Computed values

- Cs2CdGe4 (space group Imm2, no. 44), gap: HSE06, wavelength: 1550, thickness: 500: r²SCAN+rVV10 with independent particles and HSE06's gap, at 1550 nm index of refraction at λ = 1550 nm (if hν is below the direct bandgap) 2.78, refractive-index anisotropy Δn at 1550 nm (when below the direct energy gap) 0.671